DFT results

[r2SCAN] FePtAl in Cmcm: Fe spin moment magnitude (with SOC) = 2.94 Bohr magnetons, total m_s (with SOC) = 2.82 μB per formula unit
[r2SCAN] Tl2CuMnS4 in Fddd: Mn spin moment magnitude (with SOC) = 1.97 Bohr magnetons
[r²SCAN+U+rVV10] Ga2VI8 in C2/m: V spin moment magnitude (with SOC) = 2.67 Bohr magnetons
[r2SCAN] Hf3MnAl3Si2 in P-62m: Mn spin moment magnitude (with SOC) = 1.91 Bohr magnetons
[r2SCAN] FeNiPt2 in Pmmm: Fe spin moment magnitude (with SOC) = 3.37 Bohr magnetons, Ni spin moment magnitude (with SOC) = 0.91 Bohr magnetons, Pt spin moment magnitude (with SOC) = 0.39 Bohr magnetons, total m_s (with SOC) = 4.86 μB per formula unit
[r2SCAN] La5Co2Pt in I4/mcm: Co spin moment magnitude (with SOC) = 0.61 Bohr magnetons
[r²SCAN+U] Rb2NaNpO4 in P2/m: Np spin moment magnitude (with SOC) = 1.63 Bohr magnetons, total m_s (with SOC) = 1.90 μB per formula unit
[r²SCAN+U+rVV10] PbMnIn2I6 in R3: Mn spin moment magnitude (with SOC) = 4.60 Bohr magnetons
[r2SCAN] ZrRuRhSn in F-43m: Ru spin moment magnitude (with SOC) = 0.56 Bohr magnetons, Rh spin moment magnitude (with SOC) = 0.46 Bohr magnetons, total m_s (with SOC) = 0.99 μB per formula unit
[r²SCAN+rVV10] Rb2Y2PaSe6 in C2/m: Pa spin moment magnitude (with SOC) = 0.88 Bohr magnetons, total m_s (with SOC) = 0.93 μB per formula unit
[r²SCAN+rVV10] RaPuBr6 in R-3: Pu spin moment magnitude (with SOC) = 3.82 Bohr magnetons, total m_s (with SOC) = 3.86 μB per formula unit
[r2SCAN] Cr2Ni5Ir2 in P-1: Cr spin moment magnitude (with SOC) = 2.45 Bohr magnetons, Ir spin moment magnitude (with SOC) = 0.41 Bohr magnetons